At the DFT (r2SCAN) level, Rb2NpZrO6 [#225] shows a conventional cell volume of 595.6 Å³ and a number of atoms in the cell of 40.
At the SevenNet-l3i5+D3(BJ) (machine-learned potential) level, Ta3NbO6 [P-1] shows a conventional cell volume of 274.3 Å³, a number of atoms in the cell of 20 and a volume per atom of 13.72 Å³.
At the r2SCAN+D3(BJ) level, ScSb3Se4TeS [#6] shows a conventional cell volume (Z = 1) of 273.3 Å³.
According to DFT-PBEsol, Ca2TiGeN4 [#82] has a conventional cell volume of 219.5 Å³ and a number of atoms in the cell of 16.
At the DFT (r2SCAN) level, IrCo5Ni [#65] (remark: doubtful) shows a conventional cell volume (Z = 4) of 318.1 Å³.
According to PET-MAD-S 1.6 (machine-learned potential), BAl2PAs2 [#119] has a conventional cell volume (12 atoms) of 228.0 Å³.
According to PBE+D3, InGaAl2Sb4 [#160] has a conventional cell volume (hexagonal axes, 24 atoms) of 744.5 Å³.
At the DFT (r2SCAN) level, Th2B2C3 [#58] shows a conventional cell volume of 192.1 Å³, a number of formula units Z of 2 and a volume per atom of 13.72 Å³.
At the PW91 level, MoNi [#166] shows a conventional cell volume (hexagonal axes, Z = 3) of 81.51 Å³ and a volume per atom of 13.58 Å³.
According to r2SCAN+rVV10, BaCrSe3 [#194] has a conventional cell volume (10 atoms) of 246.9 Å³ and a volume per atom of 24.69 Å³.
According to DFT-PBEsol, HfSn3O8 [#65] has a conventional cell volume of 261.4 Å³, a number of formula units Z of 2 and a volume per atom of 10.89 Å³.
According to DFT-PBEsol, In2Au3Sb5 [R3m] has a conventional cell volume (hexagonal axes, 30 atoms) of 921.9 Å³.
At the DFT (r2SCAN) level, TiMoSiC3 [P3m1] shows a conventional cell volume of 145.4 Å³ and a number of atoms in the cell of 12.
According to PBE+D3(BJ), CdI2-type MgBr2 [#164] has a conventional cell volume (Z = 1) of 78.91 Å³ and a volume per atom of 26.30 Å³.
According to PET-MAD-S 1.6+D3(BJ) (machine-learned potential), CaCd2P2 [#164] has a conventional cell volume of 109.7 Å³, a number of atoms in the cell of 5 and a volume per atom of 21.93 Å³.
According to WC, Ca4BiSeSI [I-4m2] has a conventional cell volume (Z = 2) of 457.9 Å³.
At the r2SCAN+rVV10 level, TiCu3P2 [#123] shows a conventional cell volume of 76.98 Å³ and a number of formula units Z of 1.
According to DFT (r2SCAN), diamond cubic Si has a conventional cell volume of 161.0 Å³, a number of atoms in the cell of 8 and a volume per atom of 20.12 Å³.
At the r2SCAN+rVV10 level, Sc2Si2O7 [#96] shows a conventional cell volume of 467.7 Å³ and a number of formula units Z of 4.
At the DFT-PBEsol level, AuAlSe2 [#166] shows a conventional cell volume (hexagonal axes, Z = 3) of 270.7 Å³.
At the r2SCAN+rVV10 level, La2WMoN6 [#146] shows a conventional cell volume (hexagonal axes) of 387.3 Å³ and a number of formula units Z of 3.
According to PET-OMat-S (machine-learned potential), AgMgInSe3 [#8] has a conventional cell volume of 340.0 Å³ and a number of atoms in the cell of 12.
According to DFT-PBE, In2AlP3 [I-4m2] has a conventional cell volume (Z = 2) of 292.6 Å³.
According to DFT-PBEsol, Ni6InO8 [Fm-3m] has a conventional cell volume of 704.4 Å³ and a number of atoms in the cell of 60.